crystal & symmetry & theory & result \\
\hline
C$_2$H$_8$CdI$_2$N$_4$S$_2$ & P2$_1$/c, monoclinic & r2SCAN+D3(BJ) & volume of the conventional unit cell 1171 Å³; number of atoms in the cell 76 \\
Bi$_3$RhZrIr$_3$O$_{14}$ & R$\bar{3}$m, rhombohedral & PBEsol & conventional cell volume (hexagonal axes) 792.7 Å³; number of formula units Z 3 \\
B$_5$AlN$_4$P$_2$ & R3, rhombohedral & GFN1-xTB (tight binding) & unit cell volume (hexagonal axes, Z = 3) 330.8 Å³ \\
K$_2$CaPu$_3$O$_{12}$ & C2/m, monoclinic & r2SCAN & volume of the conventional unit cell 575.3 Å³; number of formula units Z 2; volume per atom 15.98 Å³ \\
K3BN2 & Pnnm & r2SCAN+rVV10 & unit cell volume (12 atoms) 220.8 Å³ \\
AgAuI$_2$ & I4/mcm, tetragonal & LDA & unit cell volume (Z = 4) 402.4 Å³ \\
CsNa$_2$Sb & R$\bar{3}$m, rhombohedral & PET-OMat-S (machine-learned potential) & unit cell volume (hexagonal axes, 12 atoms) 485.8 Å³ \\
Li$_4$Zn$_3$S$_5$ & R3m, rhombohedral & r2SCAN & cell volume V (hexagonal axes) 642.6 Å³; number of atoms in the cell 36 \\